DFT results

* Sn3Zr5Ge (P63/mcm): r2SCAN 4d orbital population per Zr atom (occupied states) 3.1, zirconium 4d band centre (filled states only, Fermi level at zero) -1.78 eV, 5s orbital population per Sn atom (occupied states) 1.3, tin 5s band centre (filled states only, Fermi level at zero) -7.76 eV, 5p orbital population per Sn atom (occupied states) 3.0, tin 5p band centre (filled states only, Fermi level at zero) -2.58 eV
* HfWN2 (P-6), +1.6% biaxial strain in the (10-10) plane: HSE06 N(E) within ~0.4 eV of E_F 0.116 states/eV per atom
* double perovskite MoZnSr2O6 (I4/m), point defect Li_Zn, growth conditions giving the lowest defect formation energy: r2SCAN with HSE06 band edges formation energy at the VBM for charge state -1 1.84 eV
* PuLi3S3 (R-3): r2SCAN energy above the convex hull 25 meV/atom, E_coh per atom 4.13 eV atom⁻¹, calculated density 4.24 g/cc, ΔE_f with SOC -1.695 eV atom⁻¹
* rock-salt MgO(100)/anti-Ruddlesden-Popper Ca4P2O(001) interface: r2SCAN+rVV10 with HSE06 band edges barrier height for holes going from MgO to Ca4P2O -3.05 eV, barrier height for electrons going from Ca4P2O to MgO 1.61 eV
* ZnLa2SrO5 (I4/mcm): r2SCAN energy above the convex hull 36 meV/atom, E_coh per atom 5.86 eV atom⁻¹, calculated density 6.36 g/cc
* CuPt4Nb5 (P4/mmm): r2SCAN average Bader charge of Nb 1.04 e, average Bader charge of Pt -1.12 e, average Bader charge of Cu -0.74 e
* ordered MgTe0.5S0.5 (P3m1), point defect Te_i: r2SCAN+rVV10 with HSE06 band edges N_unpaired (q = +2) 0.00, N_unpaired (q = +1) 1, N_unpaired (q = 0) 0.00, N_unpaired (q = -1) 1, N_unpaired (q = -2) 0.00
* Al4Ba3O9 (P-1), T = 600 K: r2SCAN 50% thermal conductivity accumulation frequency at 100 nm grain size 46 cm⁻¹, 90% thermal conductivity accumulation frequency at 100 nm grain size 369 cm⁻¹
* CuLaSe2 (P21/c), point defect F_Se, site 4e, (x, y, z) = (0.09, 0.72, 0.5), μ limit with the lowest defect E_form: r2SCAN with HSE06 band edges formation energy at the VBM for charge state +1 0.69 eV, formation energy at the VBM for charge state 0 2.40 eV, formation energy at the VBM for charge state -1 4.35 eV
* In2ZnPt2RhZr3 (Amm2): r2SCAN DOS at the Fermi level 0.60 per eV per atom
* HfZnN2 (P3m1), uniaxially strained by +4.5% along [0001], zero transverse strain: evGW0@r2SCAN calculated smallest direct gap 3.130 eV